First-principles data

RbLi2BiBr3Cl3 (space group #1) by GW (G0W0@r²SCAN) -> computed E_gap 5.7 eV
Cu2InGaS4 (space group I-42m), at 4.5 GPa by HSE06 -> computed E_gap 1.7 eV
Mo3WO12 (space group #8), +3% (001) biaxial strain by HSEsol -> computed E_gap 3.4 eV
K2H2Po (space group #15) by HSE06 -> computed E_gap 3.6 eV
CaAlPaO5 (space group #15) by HSE06 -> computed E_gap 5.5 eV
Ba2Cu2PtO6 (space group R-3m) by HSE06 -> computed E_gap 2.1 eV
CuAsS (space group #60) by SOGGA11-X -> computed E_gap 2.6 eV
Rb6Cl5F (space group #12) by HSE06 -> computed E_gap 6.3 eV
Mo2IrNi (space group #65) by r²SCAN+rVV10 -> computed E_gap 0.0 eV
CuMnSbO6 (space group #102) by HSE06 -> computed E_gap 1.8 eV
Mg2CuAlS4 (space group #121), constrained to the Mg2CuAlSe4 lattice by HSE06 -> computed E_gap 2.8 eV
Sc3Rh4As4 (space group #71) by r2SCAN -> computed E_gap 0.0 eV